tetragonal W$_2$MoPt [P4/mmm]
functional: r²SCAN
remark: doubtful
⟨v$_F$⟩: 6.195 10⁵ m/s

tetragonal AgSc$_2$In [P4/mmm]
functional: BEEF-vdW
remark: doubtful
⟨v$_F$⟩: 2.250 10⁵ m/s

tetragonal MgPt$_2$Al [P4/mmm]
functional: GGA-PBEsol
remark: doubtful
⟨v$_F$⟩: 9.692 10⁵ m/s

hexagonal Ag$_3$In [P-6m2]
functional: GGA-PBEsol
remark: doubtful
⟨v$_F$⟩: 11.19 10⁵ m/s

Ag2GeSn [P4/mmm]
functional: GGA-PBEsol
remark: doubtful
⟨v$_F$⟩: 9.892 10⁵ m/s

tetragonal Ni$_2$CuIn [P4/mmm]
functional: SCAN
remark: doubtful
⟨v$_F$⟩: 4.028 10⁵ m/s